Computed values

## tetragonal SnO2(110)/anti-K2NiF4-type Ca4Bi2O(001) interface, lattice match 2
r2SCAN+rVV10 with HSE06 band edges results
valence offset (film less substrate): -3.89 eV
conduction offset (film less substrate): -1.96 eV

## R-3m SmSI(0001) on R-3m LaCuO2(01-12)
r2SCAN+rVV10 with HSE06 band edges results
remark: 4f levels left out
valence offset (film less substrate): -1.38 eV
conduction offset (film less substrate): -2.02 eV